Simulation summary

* Al<sub>5</sub>In<sub>3</sub>O<sub>12</sub> in Ia-3d: r²SCAN C<sub>V</sub>,m at 50 K 38 J/(mol K), C<sub>V</sub>,m at 100 K 118 J/(mol K), C<sub>V</sub>,m at 200 K 262 J/(mol K), C<sub>V</sub>,m at 298 K 350 J/(mol K), C<sub>V</sub>,m at 600 K 450 J/(mol K), C<sub>V</sub>,m at 1000 K 480 J/(mol K)
* iron distannide (FeSn2) in I4/mcm: r²SCAN vibrational entropy at 50 K 12.9 J/(mol K), vibrational entropy at 100 K 42.0 J/(mol K), vibrational entropy at 200 K 85.8 J/(mol K), vibrational entropy at 298 K 114.3 J/(mol K), vibrational entropy at 600 K 165.3 J/(mol K), vibrational entropy at 1000 K 203.4 J/(mol K)
* Ag<sub>4</sub>CuLa<sub>5</sub> in P4/mmm: r²SCAN energy above the hull (EAH) 19 meV atom⁻¹, cohesive energy 3.73 eV/atom, electronic density of states at the Fermi level N(E<sub>F</sub>) 0.78 per eV per atom, bare electronic specific heat coefficient γ 18.3 mJ/(mol K²), volumetric mass density 7.30 g/cm3
* NPtTiZr<sub>2</sub> in P4/mmm: r²SCAN energy above the hull (EAH) 87 meV atom⁻¹, cohesive energy 6.58 eV/atom, electronic density of states at the Fermi level N(E<sub>F</sub>) 0.58 per eV per atom, bare electronic specific heat coefficient γ 6.80 mJ/(mol K²), volumetric mass density 9.12 g/cm3, E<sub>form</sub> (SOC) -1.271 eV/atom